Computed values

r2SCAN+rVV10 run on PdTi2S6 in P-1, at 300 K finished: median heat-carrier speed in the least thermally conductive direction = 1.4 km s⁻¹, median heat-carrier lifetime in the least thermally conductive direction = 40 ps
r2SCAN+U run on CaMnSbO6 in P-31c, temp. 600 K finished: median heat-carrier speed in the most thermally conductive direction = 2.5 km s⁻¹, median τ_ph (heat carriers, highest-κ direction) = 3.3 ps
r2SCAN meta-GGA run on AgRuTeO6 in P-31c, temp. 300 K finished: median heat-carrier speed in the most thermally conductive direction = 2.1 km s⁻¹, median τ_ph (heat carriers, highest-κ direction) = 9.9 ps
r2SCAN meta-GGA run on ZnSnGe2O6 in C2/c, temp. 300 K finished: median heat-carrier speed in the most thermally conductive direction = 1.5 km s⁻¹, median τ_ph (heat carriers, highest-κ direction) = 0.89 ps